Simulation summary

the RPA on formation and cohesion (on r2SCAN's orbitals) run on LiB2C5N in Amm2 finished: RPA atomization energy per atom = 6.26 eV/atom, formation energy from exact exchange plus RPA correlation (EXX+RPA) = -0.38 eV/atom
the RPA on formation and cohesion (on r2SCAN's orbitals) run on Rh2BaSi2 in P21/c finished: RPA atomization energy per atom = 5.24 eV/atom, formation energy from exact exchange plus RPA correlation (EXX+RPA) = -0.83 eV/atom
the RPA on formation and cohesion (on r2SCAN's orbitals) run on TeSe in P1 finished: RPA atomization energy per atom = 2.30 eV/atom, formation energy from exact exchange plus RPA correlation (EXX+RPA) = -0.01 eV/atom
the RPA on formation and cohesion (on r2SCAN's orbitals) run on In7Sc in Fm-3m finished: RPA atomization energy per atom = 2.78 eV/atom
the RPA on formation and cohesion (on r2SCAN's orbitals) run on Ni2SrGe2 in I4/mmm finished: RPA atomization energy per atom = 4.04 eV/atom, formation energy from exact exchange plus RPA correlation (EXX+RPA) = -0.48 eV/atom
the RPA on formation and cohesion (on r2SCAN's orbitals) run on Mg2GeO4 in Fd-3m finished: RPA atomization energy per atom = 5.00 eV/atom, formation energy from exact exchange plus RPA correlation (EXX+RPA) = -2.65 eV/atom